Computed values

At the DFT-r2SCAN level, rhombohedral CdLa2GeO6 (space group No. 148) shows a ΔEf of -2.7 eV/atom.
At the DFT-r2SCAN level, trigonal Bi2Sb (space group No. 164) shows a ΔEf of 0.1 eV/atom.
According to DFT-r2SCAN, NbZr3N4 (space group P-6m2) has a ΔEf of -1.7 eV/atom.
According to DFT-PBE, GdCoSn (space group Pnma) has a ΔEf of -0.5 eV/atom.
According to AM05, trigonal Al2CaSi2 (space group No. 164) has a ΔEf of -0.3 eV/atom.
According to DFT-r2SCAN, Sr2LuSbO6 (space group P21/c) has a ΔEf of -3.0 eV/atom.
According to r2SCAN+U, rhombohedral Ni2LiF6 (space group No. 146) has a ΔEf of -2.3 eV/atom.
According to DFT-r2SCAN, hexagonal Zn2CuCa2P3 (space group No. 194) has a ΔEf of -0.9 eV/atom.
At the DFT-r2SCAN level, LuScAl2O6 (space group P31m) (no spin) shows a ΔEf of -3.6 eV/atom.
At the DFT-PBE level, tetragonal PdK2Cl4 (space group No. 123) (remark: doubtful: it includes the strain energy of another functional's geometry) shows a ΔEf of -1.4 eV/atom. In experiments on it, the formation enthalpy is -1082 kJ/mol (298 K).
According to DFT-r2SCAN, Ti2RuC (space group P63/mmc) has a ΔEf of -0.7 eV/atom.
According to r2SCAN+rVV10, monoclinic InNa3S3 (space group No. 15) has a ΔEf of -1.2 eV/atom.
According to DFT-r2SCAN, ScCo3C (space group Pm-3m) (no spin) has a ΔEf of -0.1 eV/atom.
At the DFT-r2SCAN level, Li4TiSiO6 (space group Cm) shows a ΔEf of -2.8 eV/atom.
According to r2SCAN+D4, triclinic Nb2TiBr6 (space group No. 1) has a ΔEf of -1.1 eV/atom.
According to r2SCAN+rVV10, monoclinic AlNaSiO4 (space group No. 4) has a ΔEf of -3.0 eV/atom. In experiments on AlNaSiO4 (phase not stated), the formation enthalpy is -2094.7 kJ/mol, or -3.1014 eV/atom (298 K).
According to DFT-r2SCAN, rhombohedral SrEuC2O6 (space group No. 160) has a ΔEf of -2.4 eV/atom.
According to DFT-r2SCAN, orthorhombic BiLu3O6 (space group No. 36) has a ΔEf of -3.1 eV/atom.
According to DFT-PBEsol, hexagonal Cd2La (space group No. 191) has a ΔEf of -0.4 eV/atom.
According to DFT-r2SCAN, hexagonal MoV6Ge6 (space group No. 191) has a ΔEf of -0.3 eV/atom.
At the r2SCAN+rVV10 level, orthorhombic CoSCl (space group No. 59) shows a ΔEf of -0.7 eV/atom.
According to DFT-PBEsol, hexagonal OsZr6Sb2 (space group No. 189) has a ΔEf of -0.6 eV/atom.
According to DFT-HSE06, anti-K2NiF4-type Ba4Sb2O has a ΔEf of -1.7 eV/atom.
At the r2SCAN+rVV10 level, trigonal CoLiCs2Br6 (space group No. 164) shows a ΔEf of -1.4 eV/atom.
According to DFT-HSE06, rhombohedral Tl3KF6 (space group No. 148) has a ΔEf of -2.1 eV/atom.
At the SevenNet-l3i5 (machine-learned potential) level, BP (space group P63/mmc) (remark: doubtful: it relaxed to a cell whose proportions differ from the given one's by over 8%) shows a ΔEf of 0.8 eV/atom. In the lab, BP (cubic, F-43m) shows a formation enthalpy of -29 kcal/mol, or -0.629 eV/atom (295 K, from violet phosphorus).
According to DFT-r2SCAN, triclinic Ni2Cu3O5 (space group No. 1) has a ΔEf of -0.9 eV/atom.
According to DFT-PBEsol, orthorhombic Sn3SiO8 (space group No. 71) has a ΔEf of -2.0 eV/atom.
According to r2SCAN+rVV10, tetragonal Tl5Se2I (space group No. 140) has a ΔEf of -0.5 eV/atom. As measured, Tl5Se2I (I4/mcm) has a formation enthalpy of -345.3 kJ/mol (298 K, EMF).
At the DFT-PBEsol level, orthorhombic SiGe3O8 (space group No. 71) shows a ΔEf of -2.0 eV/atom.
According to DFT-r2SCAN, tetragonal W2TiZrN4 (space group No. 119) has a ΔEf of -0.9 eV/atom.
At the DFT-r2SCAN level, tetragonal Pb2HgCa (space group No. 123) shows a ΔEf of -0.4 eV/atom.